First-principles data

## AuCaP (P6<sub>3</sub>/mmc)
r2SCAN meta-GGA results
avg. Bader charge (Ca): 1.48 e
avg. Bader charge (Au): -0.67 e
avg. Bader charge (P): -0.81 e

## PdSi<sub>3</sub> (Cmce)
r2SCAN meta-GGA results
theoretical density: 5.25 g/cm³
E<sub>hull</sub> (compound itself excluded from the hull): 315 meV atom⁻¹
cohesive energy per atom: 4.47 eV per atom
density of states at the Fermi level: 0.28 per eV per atom

## La2Ni4AuAs3 (P-4m2)
r2SCAN meta-GGA results
theoretical density: 8.93 g/cm³

## Sc8Ta (I4/mmm), (001) surface, 4.5 Å film
HSE06 hybrid DFT results
remark: doubtful: it includes the strain energy of another functional's geometry
γ<sub>surf</sub>: 1.15 J/m²

## L12 TaIr3 (Pm-3m)
r2SCAN meta-GGA results
root-mean-square displacement of Ta along one axis at 298 K: 0.049 Å
root-mean-square displacement of Ir along one axis at 298 K: 0.047 Å

## Al<sub>2</sub>Ca<sub>4</sub>Si<sub>2</sub>O<sub>11</sub> (C2)
r2SCAN meta-GGA results
magnetic moment per atom: 0.00 Bohr magnetons per atom

## C4H10 (P21/c)
rVV10 results
remark: doubtful
directionally averaged hole effective mass (harmonic mean): 3.534 m_e

## ordered BeGe<sub>0.5</sub>Si<sub>0.5</sub>As<sub>2</sub> (I-4), neutral vacancy on the Ge sublattice, Ge-rich
r2SCAN meta-GGA results
remark: ends as As on Ge's site beside a vacancy of As
change in net magnetic moment: 0.0 μ_B

## AlInPbF<sub>6</sub> (P312)
DD-r2SCANH results
calculated smallest valence-to-conduction band gap at the same k-point: 5.725 eV

## La6WO12 (R-3), (11-20) surface, ending in La over O, from the bulk band edges
r2SCAN meta-GGA results
surface electron affinity: 0.33 eV

## MoPt2 (Immm), (001) surface, 16.5 Å film
r2SCAN meta-GGA results
near-Fermi-level density of states (DOS, window half-width ≈ 0.2 eV): 0.768 states/eV per atom

## ZnSe (R3m)
r2SCAN meta-GGA results
electron–LO-phonon coupling constant α<sub>e</sub>: 0.382
polaronic binding energy of a conduction electron: 12 meV
electron effective mass including polaronic renormalisation: 0.14 m_e
hole Fröhlich coupling constant: 0.892
hole polaron binding energy: 28 meV
polaron-renormalized hole effective mass: 1.0 m_e